Computed values

Within HSE06, Sc substituting for Si (Sc_Si) in a-Si–N (42.9 at.% Si and 57.1 at.% N) (mean over sites) (remark: this method missed its lab check in oxides; a learned potential made the glass; only 3 of 6 sites gave a value) is found to have a vertical level above valence band (charge 0 to -1) of 1.64 eV and a vertical level below conduction band (charge 0 to -1) of 2.63 eV.

Ru substituting for Ge (Ru_Ge) in a-O0.6667Ge0.3333 (mean over sites) was studied in HSE06 (remark: this method missed its lab check; a learned potential made the glass), where its vertical level above valence band (charge -1 to 0) equals 2.99 eV, its vertical level below conduction band (charge -1 to 0) equals 2.23 eV, its vertical level above valence band (charge -2 to -1) equals 4.23 eV and its vertical level below conduction band (charge -2 to -1) equals 0.99 eV.

Within HSE06, a Ni interstitial defect (Ni_i) in a-O0.6667Zr0.3333 (mean over sites) (remark: this method missed its lab check; a learned potential made the glass; only 3 of 6 sites gave a value; often inside a band) is found to have a vertical level above valence band (charge +2 to +3) of -0.35 eV and a vertical level below conduction band (charge +2 to +3) of 5.56 eV.

Pt substituting for Si (Pt_Si) in a-Si0.4N0.4O0.2 (mean over sites) was studied in HSE06 (remark: this method missed its lab check in oxides; a learned potential made the glass; only 3 of 6 sites gave a value), where its vertical level above valence band (charge +1 to 0) equals 1.67 eV and its vertical level below conduction band (charge +1 to 0) equals 3.18 eV.

Within HSE06, C substituting for O (C_O) in a-O0.6667Ti0.3333 (mean over sites) (remark: this method missed its lab check; a learned potential made the glass) is found to have a vertical level above valence band (charge +1 to +2) of 2.05 eV, a vertical level below conduction band (charge +1 to +2) of 2.20 eV, a vertical level above valence band (charge +1 to 0) of 3.95 eV, a vertical level below conduction band (charge +1 to 0) of 0.29 eV, a vertical level above valence band (charge 0 to +1) of 2.12 eV and a vertical level below conduction band (charge 0 to +1) of 2.12 eV.

Hf substituting for Si (Hf_Si) in a-O0.4545Si0.3636N0.1818 (mean over sites) was studied in HSE06 (remark: this method missed its lab check in oxides; a learned potential made the glass; HSE06 spreads holes too much in silica), where its vertical level above valence band (charge -1 to 0) equals 3.10 eV and its vertical level below conduction band (charge -1 to 0) equals 2.43 eV.

Within HSE06, an O interstitial (O_i) in a-O0.7143Nb0.2857 (mean over sites) (remark: this method missed its lab check; a learned potential made the glass; only 1 of 6 sites gave a value) is found to have a vertical level above valence band (charge -1 to 0) of 0.05 eV and a vertical level below conduction band (charge -1 to 0) of 4.19 eV.

Within HSE06, F substituting for O (F_O) in a-O0.625Al0.25Hf0.125 (mean over sites) (remark: this method missed its lab check; a learned potential made the glass; only 1 of 6 sites gave a value) is found to have a vertical level above valence band (charge 0 to -1) of 5.39 eV, a vertical level below conduction band (charge 0 to -1) of 0.12 eV, a vertical level above valence band (charge -1 to 0) of 2.53 eV and a vertical level below conduction band (charge -1 to 0) of 3.01 eV.

Sb substituting for Ga (Sb_Ga) in a-O0.6Ga0.4 (mean over sites) was studied in HSE06 (remark: this method missed its lab check; a learned potential made the glass), where its vertical level above valence band (charge +1 to +2) equals 1.16 eV, its vertical level below conduction band (charge +1 to +2) equals 2.59 eV, its vertical level above valence band (charge +1 to 0) equals 3.71 eV, its vertical level below conduction band (charge +1 to 0) equals 0.04 eV, its vertical level above valence band (charge 0 to +1) equals 0.47 eV and its vertical level below conduction band (charge 0 to +1) equals 3.28 eV.

Ta substituting for Si (Ta_Si) in a-O0.6667Si0.3333 (mean over sites) was studied in HSE06 (remark: this method missed its lab check; a learned potential made the glass; HSE06 spreads holes too much in silica), where its vertical level above valence band (charge +1 to 0) equals 6.28 eV, its vertical level below conduction band (charge +1 to 0) equals 1.21 eV, its vertical level above valence band (charge 0 to +1) equals 3.00 eV, its vertical level below conduction band (charge 0 to +1) equals 4.49 eV, its vertical level above valence band (charge -1 to 0) equals 3.17 eV and its vertical level below conduction band (charge -1 to 0) equals 4.32 eV.

Within HSE06, Ti substituting for Mg (Ti_Mg) in a-O0.6Si0.2Ca0.1Mg0.1 (mean over sites) (remark: this method missed its lab check; a learned potential made the glass; HSE06 spreads holes too much in silica) is found to have a vertical level above valence band (charge +2 to +1) of 4.19 eV, a vertical level below conduction band (charge +2 to +1) of 1.54 eV, a vertical level above valence band (charge +1 to +2) of 0.89 eV, a vertical level below conduction band (charge +1 to +2) of 4.85 eV, a vertical level above valence band (charge 0 to +1) of 2.72 eV and a vertical level below conduction band (charge 0 to +1) of 3.01 eV.

Within HSE06, electrons trapped by the film itself in a-O0.6364Zr0.1818Al0.1818 (mean over sites) (remark: this method missed its lab check; a learned potential made the glass; only 1 of 6 sites gave a value) is found to have a vertical level above valence band (charge -1 to -2) of 5.54 eV and a vertical level below conduction band (charge -1 to -2) of -0.37 eV.

Interstitial B in amorphous La2O3 (mean over sites) was studied in HSE06 (remark: this method missed its lab check; a learned potential made the glass), where its vertical level above valence band (charge +1 to +2) equals 1.54 eV and its vertical level below conduction band (charge +1 to +2) equals 3.27 eV.

Within HSE06, Hf on Sn's site in amorphous ZnSnO3 (mean over sites) (remark: this method missed its lab check; a learned potential made the glass) is found to have a vertical level above valence band (charge +1 to 0) of 2.38 eV and a vertical level below conduction band (charge +1 to 0) of 0.14 eV.

Within HSE06, Ru substituting for Hf (Ru_Hf) in a-O0.4545Hf0.1818Si0.1818N0.1818 (mean over sites) (remark: this method missed its lab check in oxides; a learned potential made the glass) is found to have a vertical level above valence band (charge -1 to -2) of 4.00 eV, a vertical level below conduction band (charge -1 to -2) of 0.38 eV, a vertical level above valence band (charge -2 to -1) of 1.89 eV and a vertical level below conduction band (charge -2 to -1) of 2.49 eV.